tetragonal Hf₂Ga (I4/mcm)
functional: DFT (r2SCAN)
cell volume: 233.8 Å³
number of formula units Z: 4